- C$_{12}$H$_{13}$NO$_{3}$S [P2$_{1}$]: r2SCAN+rVV10 per-atom electron population of the occupied C(2p) states 2.7, occupied C 2p band centre relative to the VBM -4.63 eV, per-atom electron population of the occupied H(1s) states 0.7, occupied H 1s band centre relative to the VBM -5.16 eV, per-atom electron population of the occupied O(2p) states 4.5, occupied O 2p band centre relative to the VBM -3.50 eV